Crystal, Space group, Theory, Result
Ti3Ga, I4/mmm, DFT (r2SCAN), mean Bader effective charge Q_B of Ti 0.53 e; mean Bader effective charge Q_B of Ga -1.58 e
Cd5V3O(PO4)6, C2/c, r2SCAN+U, mean Bader effective charge Q_B of Cd 1.45 e; mean Bader effective charge Q_B of V 2.09 e; mean Bader effective charge Q_B of P 3.87 e; mean Bader effective charge Q_B of O -1.47 e
Th6Mg23, Fm-3m, DFT (r2SCAN), mean Bader effective charge Q_B of Th 0.11 e; mean Bader effective charge Q_B of Mg -0.03 e
CuPO4, Pnma, DFT (r2SCAN), mean Bader effective charge Q_B of Cu 1.44 e; mean Bader effective charge Q_B of P 3.87 e; mean Bader effective charge Q_B of O -1.33 e
CsAgThS3, Cmcm, r2SCAN+rVV10, mean Bader effective charge Q_B of Cs 0.82 e; mean Bader effective charge Q_B of Ag 0.26 e; mean Bader effective charge Q_B of Th 2.34 e; mean Bader effective charge Q_B of S -1.14 e
Ca2AuO2Cl, R-3m, DFT (r2SCAN), mean Bader effective charge Q_B of Ca 1.58 e; mean Bader effective charge Q_B of Au 0.24 e; mean Bader effective charge Q_B of O -1.28 e; mean Bader effective charge Q_B of Cl -0.84 e
Li6MnFe(CO3)2(PO4)2, Pm, r2SCAN+U, mean Bader effective charge Q_B of Li 0.91 e; mean Bader effective charge Q_B of Mn 1.57 e; mean Bader effective charge Q_B of Fe 1.51 e; mean Bader effective charge Q_B of C 2.35 e; mean Bader effective charge Q_B of P 3.87 e; mean Bader effective charge Q_B of O -1.50 e
Ca4Pd3Ag2, C2/m, DFT (r2SCAN), mean Bader effective charge Q_B of Ca 1.34 e; mean Bader effective charge Q_B of Pd -1.25 e; mean Bader effective charge Q_B of Ag -0.82 e